{"formula": "copper disulfide (CuS2)", "sg": "#58", "case": "(100) surface, terminated by S over Cu", "xc": "r²SCAN", "surface energy [J m⁻²]": 0.55}
{"formula": "Cu3Re2O10", "sg": "P-1", "xc": "r²SCAN+U+rVV10", "calculated Eg^dir [eV]": 1.68}
{"formula": "Ti-Cu-Al compound Ti2CuAl3", "sg": "#156", "case": "neutral Ti-site vacancy (VTi) (next to 6 Al and 6 Ti), 24-atom supercell", "xc": "LDA", "electronic density of states near the Fermi level (within about 0.4 eV) [states/eV per atom]": 0.735}
{"formula": "barium platinum bismuth arsenide BaPt2BiAs", "sg": "#11", "xc": "r²SCAN", "ρλ figure of merit along the worst transport axis [×10⁻¹⁶ Ω m²]": 34.5}
{"formula": "Sr-Ag-Ga-Sn compound SrAgGa2Sn", "sg": "#44", "xc": "r²SCAN", "Ag–Ga nearest-neighbor distance [Å]": 2.63, "distance between nearest gallium atoms [Å]": 2.64, "Ga–Sn nearest-neighbor distance [Å]": 2.70, "Sr–Ga nearest-neighbor distance [Å]": 3.45}
{"formula": "SrIr2As2", "sg": "I4/mmm", "xc": "r²SCAN", "remark": "metallic, and in good metals electrons carry most of the heat", "bulk-to-shear modulus ratio": 2.60, "longitudinal sound velocity [km s⁻¹]": 4.33, "speed of sound (transverse waves) [km s⁻¹]": 2.18, "mean sound velocity vm [km s⁻¹]": 2.45, "θD [K]": 271, "glass limit of κ_lat [W/(m·K)]": 0.67}
{"formula": "CsHgNpS3", "sg": "Cmcm", "xc": "r²SCAN+rVV10 shifted to the HSE06 gap", "calculated absorption onset relative to the band gap [eV]": 0.80, "photon energy at which the direct absorption coefficient reaches 10 μm⁻¹ [eV]": 2.53, "absorption coefficient at 589 nm from direct transitions [per μm]": 0.67, "ideal solar conversion efficiency of a 0.5 micron thick PV cell without phonon-assisted absorption [%]": 20.5}
{"formula": "chalcopyrite cadmium germanium phosphide", "sg": "#122", "xc": "r²SCAN-L", "heat of formation [eV per atom]": -0.15, "experimental value": "formation enthalpy = -97.2 kJ/mol"}